Computed values

According to DFT (r2SCAN), Al3Co5 in Cmmm, orthorhombic has a bare Drude plasma energy of 4.81 eV, a smallest principal value of unscreened ħω_p of 4.51 eV, a ħω of the lowest plasmon of 18.95 eV, a localized surface plasmon resonance quality factor −ε1/ε2 at 633 nm of 0.47, a solar absorptance at zero transmittance of 42 % and a visible light transmission (VLT) through a 10 nm film of 33 %. According to DFT (r2SCAN), InRh2Np2 in P4/mbm, tetragonal has a mean atoms-in-molecules (AIM) charge on Np of 1.28 e, a mean atoms-in-molecules (AIM) charge on Rh of -1.18 e and a mean atoms-in-molecules (AIM) charge on In of -0.20 e. At the DFT (r2SCAN) level, ZnAu2Ba in Pnma, orthorhombic shows a calculated electronic band gap of 0.00 eV. According to DFT (PBEsol), Ca6SiGeO2 in Fm-3m, cubic has an atomic volume of 20.4 A^3/atom.